DFT results

Calculations on NaCaTiTaO6 [Pc] with HSE06 yield a HSE06 lattice thermal conductivity in the a direction at room temperature from the phonon BTE of 2.95 W/(m K), a lattice contribution to the thermal conductivity along b at room temperature (Boltzmann transport, HSE06 hybrid functional) of 2.94 W/(m K), a lattice part of the thermal conductivity parallel to c at room temperature (Boltzmann transport theory, HSE06 hybrid DFT) of 3.03 W/(m K), a MFP below which phonons contribute 50% of κ_lat at room temperature (HSE06, BTE) of 7.0 nm, an average isotopically pure lattice thermal conductivity at room temperature (BTE, HSE06) of 3.01 W/(m K) and a relative contribution of four-phonon processes to the scattering of heat-carrying modes at room temperature, from the Boltzmann transport equation with HSE06 of 10.4 %.